Q: What does r²SCAN+rVV10 give for Ag₂AmBr₈ (C2/m, monoclinic)?
A: The electron effective mass m_e* at 12° from a is 5.4 m_e and the electron effective mass along b is 7.1 m_e.